1. Au5K7O2 (Immm): DFT (r2SCAN) formation energy -0.7 eV atom⁻¹
2. Ni2RuS4 (Imma): DFT (r2SCAN) μ_Ru 0.55 μB
3. Ba2O8Sn3 (C2/m), for T = 300 K: DFT (r2SCAN) lattice thermal conductivity κL in the a direction 5.2 W m⁻¹ K⁻¹, lattice thermal conductivity along [010] 6.5 W m⁻¹ K⁻¹, lattice thermal conductivity along the c axis 8.0 W m⁻¹ K⁻¹
4. Y5Sn2Sb2 (Cmce): r²SCAN+rVV10 Js 0.050 T, Fermi-level spin polarization 59 %
5. 1L-SnSe supported on copper (111): r²SCAN+rVV10 unrelaxed work of separation W_sep 1.12 J m⁻², monolayer–substrate separation 2.48 Å, WF of the contact 4.89 eV, vacuum level with the sheet relative to that without it -0.709 eV
6. glassy germanium-selenium-sulfur (42 at.% Ge, 30 at.% Se and 28 at.% S): r²SCAN with HSE06's shift (remark: a learned potential made the glass) index of refraction at 1550 nm 2.746
7. MnP-type PtSi, dilute Ir solute: DFT (r2SCAN) (remark: it replaces Pt) solution energy E_sol at solute saturation -0.05 eV, volume change ΔV -2.3 Å³ per solute atom
8. Mg2ZrO4 (C2/m): DFT (r2SCAN) mass density 3.75 g/cm3, energy above the convex hull of competing phases 97 meV atom⁻¹, E_coh 6.13 eV atom⁻¹